| Compound | Symmetry | Theory | Hull distance [meV atom⁻¹] | Cohesive energy [eV per atom] | Volumetric mass density [g/cc] |
|---|---|---|---|---|---|
| C₁₇H₁₃FO₂ | P1̄ | r²SCAN+rVV10 | 211 | 5.26 | 1.47 |